Simulation summary

[r2SCAN meta-GGA] MgGeP2 (I-42d): elastic constant (C11) = 113 GPa, elastic constant (C12) = 51.0 GPa, elastic constant (C13) = 58.6 GPa, elastic constant (C33) = 86.5 GPa, elastic constant (C44) = 50.7 GPa, elastic constant (C66) = 41.3 GPa
[r2SCAN meta-GGA] ZrSi2 (Pnma): resistivity at 300 K (a) = 26 μΩ cm, resistivity at 300 K (b) = 26 μΩ cm, resistivity at 300 K (c) = 36 μΩ cm [experimental value: ZrSi2 (Cmcm): resistivity 35 μΩ cm; ZrSi2 (phase not stated): resistivity 35 μΩ cm (single crystal, high-purity bulk)]
[r2SCAN meta-GGA] Al6ZrTi2 (P6/mmm): density of states within about 0.2 eV of the Fermi level = 0.665 states/eV per atom
[r2SCAN meta-GGA] LiCd4Ge5O15H (P-1): energy above hull = 1 meV/atom, cohesive energy = 4.38 eV/atom, density = 5.32 g/cm³
[r2SCAN meta-GGA] ZnCo8 (301) (I4/mmm), terminated by ZnCo8 over ZnCo8: tensile surface stress averaged over directions = 2.6 N/m
[GGA-PBEsol] RbLiCdTe2 (I-4m2): lowest optical phonon at the zone centre (negative if imaginary) = 51.29 cm⁻¹, mean electronic relative permittivity = 6.183, mean lattice thermal conductivity at 300 K = 0.780 W/(m K), lattice thermal conductivity across the c axis at 300 K = 0.928 W/(m K), lattice thermal conductivity along the c axis at 300 K = 0.483 W/(m K), mean lattice thermal conductivity at 300 K with a single isotope of each element = 0.791 W/(m K)
[r2SCAN meta-GGA] Co2MoTiGe2 (P-4m2): electronic permittivity by r2SCAN = 23.59
[r2SCAN meta-GGA] MgIr3B (R-3m): field gradient Vzz (Mg) = 1.81 ×10²¹ V/m², field gradient's asymmetry (Mg) = 0.00, quadrupole coupling size (Mg) = 8.73 MHz, highest NQR line (Mg) = 2.62 MHz, field gradient's asymmetry (B) = 0.00
[r2SCAN meta-GGA] CdCa9O10 (C2/m): electrons per atom (filled shells, Cd 4d) = 10, band centre from the valence band top (filled shells, Cd 4d) = -6.37 eV, electrons per atom (filled shells, O 2p) = 5.4, band centre from the valence band top (filled shells, O 2p) = -1.09 eV
[r2SCAN meta-GGA] Pt5Sr (P6/mmm): computed band gap with spin-orbit coupling = 0.00 eV
[PET-OMat-S (machine-learned potential)] In4Cu4Pb5Mg (C2/m): volume = 24.2 Å³/atom
[HSE06+SOC] BiMgSrF (P4/nmm), electrons: Seebeck coefficient at 600 K (doping 1e+18 per cm³) = -458 μV/K, Seebeck coefficient at 600 K (doping 1e+19 per cm³) = -267 μV/K, Seebeck coefficient at 600 K (doping 1e+20 per cm³) = -133 μV/K, Seebeck coefficient at 600 K (doping 1e+21 per cm³) = -64 μV/K
[r²SCAN+rVV10] a-Hf13.8Zr12.8La8.9O60.7N3.9 (remark: a learned potential made the glass; this method failed its lab check; its conductivities tend to be low): Allen-Feldman thermal conductivity (100 K) = 0.409 W/(m K), Allen-Feldman thermal conductivity (150 K) = 0.560 W/(m K), Allen-Feldman thermal conductivity (200 K) = 0.670 W/(m K), Allen-Feldman thermal conductivity (250 K) = 0.746 W/(m K), Allen-Feldman thermal conductivity (400 K) = 0.865 W/(m K), Allen-Feldman thermal conductivity (500 K) = 0.901 W/(m K)
[r2SCAN meta-GGA] ZnS (P3m1): elastic constant (C11) = 132 GPa, elastic constant (C12) = 58.2 GPa, elastic constant (C13) = 45.4 GPa, elastic constant (C33) = 147 GPa, elastic constant (C44) = 30.7 GPa, elastic constant (C14) = -8.0 GPa
[r²SCAN+rVV10] SnCrCsS4 (Pm): electrons per atom (filled shells, Sn 5p) = 2.0, electrons per atom (filled shells, S 3p) = 4.7, band centre from the valence band top (filled shells, S 3p) = -2.10 eV
[HSE06 hybrid DFT] Sn2BaO3 (Pca2_1): computed band gap = 1.88 eV